First-principles data

According to DFT (r2SCAN), MgP2 [P21/c] has a hull distance of 64 meV/atom, a cohesive energy of 3.30 eV per atom and a mass per unit volume of 2.06 g/cm3.

At the r²SCAN+rVV10 level, Cs₂CeAcS₄ [#10] shows a hull distance of 8 meV/atom, a cohesive energy of 4.91 eV per atom, a mass per unit volume of 4.78 g/cm3 and an energy of formation including the spin-orbit interaction of -2.152 eV per atom.